DFT results

* monoclinic Nb10PbSi in C2/m: PBEsol volume of the conventional unit cell (Z = 2) 422.9 Å³, volume per atom 17.62 Å³
* trigonal MoCdInF6 in P312: r2SCAN volume of the conventional unit cell 163.4 Å³, number of formula units Z 1
* BaNb4O5F in P4/mmm: PBEsol volume of the conventional unit cell 143.7 Å³, number of atoms in the cell 11
* trigonal Zn5S4Te in P3m1: PBEsol volume of the conventional unit cell 416.8 Å³, number of formula units Z 2
* AgCr4NiTe8 in F-43m: PET-OMat-S (machine-learned potential) volume of the conventional unit cell (56 atoms) 1437 Å³, volume per atom 25.66 Å³
* cubic Cu3SbS4 in P-43m: PBEsol volume of the conventional unit cell (Z = 1) 151.7 Å³, volume per atom 18.96 Å³
* Sr3NbFe2S9 in P-3m1: PET-OMat-S (machine-learned potential) volume of the conventional unit cell 317.8 Å³, number of formula units Z 1
* HfZrPt2 in P4mm: r2SCAN volume of the conventional unit cell (4 atoms) 76.53 Å³
* hexagonal Co2Al5 in P6_3/mmc: revPBE volume of the conventional unit cell (Z = 4) 393.4 Å³, volume per atom 14.05 Å³
* LaPdPtGe2 in C2: MACE-MPA-0 (machine-learned potential) (remark: doubtful: it relaxed to a cell whose proportions differ from the given one's by over 8%) volume of the conventional unit cell (30 atoms) 591.0 Å³, volume per atom 19.70 Å³
* LiCu2Ag2Zn4 in Immm: PBEsol volume of the conventional unit cell (Z = 2) 246.8 Å³, volume per atom 13.71 Å³
* tetragonal Ta2MoGa in P4/mmm: PET-MAD-S 1.6 (machine-learned potential) volume of the conventional unit cell (4 atoms) 65.92 Å³